GLLB-SC gives orthorhombic B4 Mg1 in Pnma an orientationally averaged effective hole mass (harmonic average) of 0.267 m_e. MS1 predicts that cubic Cd6 O8 Sn1 in Fm-3m (remark: doubtful: the gap is so narrow that the bands may be inverted) has an orientationally averaged effective hole mass (harmonic average) of 0.822 m_e. TM predicts that tetragonal Au1 C2 Cs1 in P42/mmc (remark: doubtful) has an orientationally averaged effective hole mass (harmonic average) of 0.840 m_e. r2SCAN+D3(BJ)-ATM predicts that rhombohedral Bi1 Ca1 O3 in R3 has an orientationally averaged effective hole mass (harmonic average) of 2.153 m_e. HSE06+D3(BJ) gives monoclinic C10H4F3NO2S in P21/c (at p = 6 GPa) (remark: doubtful) an orientationally averaged effective hole mass (harmonic average) of 3.984 m_e. mTASK predicts that monoclinic Li1 Nb3 O8 in C2/c (remark: doubtful) has an orientationally averaged effective hole mass (harmonic average) of 2.112 m_e. DFT-r2SCAN gives monoclinic Al7 As6 Ga1 P2 in Pm (ε_biax = -1% in the (100) plane) an orientationally averaged effective hole mass (harmonic average) of 0.287 m_e, a strain energy per atom of 2.104 meV/atom and a mean in-plane stress σ_∥ (positive = tensile) of -1.508 GPa. DFT-r2SCAN gives Li2AgAuP4 in P1 (1 + 1 superlattice) (remark: doubtful) an orientationally averaged effective hole mass (harmonic average) of 0.431 m_e. mBJ predicts that rhombohedral Bi2 O8 Sr3 in R-3m (remark: doubtful) has an orientationally averaged effective hole mass (harmonic average) of 1.496 m_e. DFT-PBEsol gives Ga2AlB2As5 in Cm (+1% biaxial strain in the (010) plane, other dimensions held) (remark: doubtful: the gap is so narrow that the bands may be inverted) an orientationally averaged effective hole mass (harmonic average) of 0.323 m_e. DFT (LDA) predicts that rhombohedral Mg1 O2 Zn1 in R3m (+2% (0001) biaxial strain, out-of-plane dimension fixed) (remark: doubtful) has an orientationally averaged effective hole mass (harmonic average) of 0.696 m_e. optB86b-vdW predicts that NaCl-type SrO (+3% (110) biaxial strain, out-of-plane dimension fixed) has an orientationally averaged effective hole mass (harmonic average) of 0.929 m_e. DFT-PBEsol predicts that CaIrO3-type Al2O3 in Cmcm has an orientationally averaged effective hole mass (harmonic average) of 1.009 m_e. r2SCAN+D3(BJ) predicts that ZnCdAl2Br8 in P1 (remark: doubtful) has an orientationally averaged effective hole mass (harmonic average) of 2.791 m_e. rev-vdW-DF2 predicts that monoclinic Mo3 S1 Se5 in Cm (ε_biax = +1.5% in the (001) plane) has an orientationally averaged effective hole mass (harmonic average) of 0.974 m_e, a strain energy per atom of 2.892 meV/atom and a mean in-plane stress σ_∥ (positive = tensile) of 1.631 GPa. DFT-PBEsol predicts that triclinic Cd1 Hg2 Pb1 S6 Zn2 in P1 has an orientationally averaged effective hole mass (harmonic average) of 0.510 m_e and an energy relative to the composition-weighted average of CdHgZnS3 and PbHgZnS3 in their C2 forms of 7.133 meV/atom. vdW-DF-cx predicts that triclinic Bi2 Cl8 Se3 Te1 in P1 (remark: doubtful) has an orientationally averaged effective hole mass (harmonic average) of 1.828 m_e. DFT-PBEsol predicts that HgGa4As4S in R3m (remark: doubtful: the gap is so narrow that the bands may be inverted) has an orientationally averaged effective hole mass (harmonic average) of 0.052 m_e. DFT-r2SCAN predicts that trigonal Mg1 S4 Se4 Zn7 in P3m1 has an orientationally averaged effective hole mass (harmonic average) of 0.450 m_e. r2SCAN+D3(BJ) predicts that K2Li3I5 in C2/m has an orientationally averaged effective hole mass (harmonic average) of 0.930 m_e. LMBJ predicts that trigonal Bi1 Ca1 O6 P1 in P312 (remark: doubtful) has an orientationally averaged effective hole mass (harmonic average) of 5.744 m_e. r2SCAN+D3(BJ) gives hexagonal N in P63/mmc (at p = 0.5 GPa) (remark: doubtful: two programs disagree under rev-vdW-DF2) an orientationally averaged effective hole mass (harmonic average) of 2.732 m_e. DFT-PBEsol gives YTaO4 in I41/a (at 20 GPa) an orientationally averaged effective hole mass (harmonic average) of 1.562 m_e. DFT-r2SCAN gives orthorhombic Mg1 O5 V2 in Cmcm (uniaxial strain ∥ [001]: -2.4%) (remark: doubtful) an orientationally averaged effective hole mass (harmonic average) of 4.960 m_e. DFT-r2SCAN predicts that cubic Be1 Se4 Zn3 in P-43m (+3% [001] uniaxial strain, lateral dimensions fixed) has an orientationally averaged effective hole mass (harmonic average) of 0.355 m_e, a strain energy per atom of 5.775 meV/atom and a uniaxial stress (tension positive) of 2.866 GPa. DFT-r2SCAN predicts that rhombohedral Be1 Hg3 S3 Te1 in R3m has an orientationally averaged effective hole mass (harmonic average) of 0.860 m_e, a Γ-point frequency of the computational cell's topmost phonon branch of 507.0 cm^-1 and an energy relative to the composition-weighted average of BeHg3Te4 and BeHg3S4 in their P-43m forms of 19.20 meV/atom. SCAN predicts that hexagonal Cs1 Na1 Te1 in P-6m2 has an orientationally averaged effective hole mass (harmonic average) of 0.755 m_e. PBEsol+D3 gives orthorhombic As2 K2 Sn1 in Ibam an orientationally averaged effective hole mass (harmonic average) of 1.299 m_e. DFT-r2SCAN predicts that tetragonal Ba1 Li2 Te2 in I4/mmm has an orientationally averaged effective hole mass (harmonic average) of 0.540 m_e. r2SCAN+D3(BJ) gives orthorhombic Ge1 S4 Se4 Si3 in Imm2 (remark: doubtful) an orientationally averaged effective hole mass (harmonic average) of 1.120 m_e. DFT-PBEsol gives orthorhombic Ba2 Bi1 O6 Ta1 in Pmm2 (uniaxial strain ∥ [010]: -1%) an orientationally averaged effective hole mass (harmonic average) of 1.108 m_e, a strain energy per atom of 0.365 meV/atom and a uniaxial stress (tension positive) of -0.598 GPa. DFT (LDA) gives monoclinic Pt1 S4 Se2 Sn1 Ti1 in Cm (remark: doubtful) an orientationally averaged effective hole mass (harmonic average) of 0.384 m_e.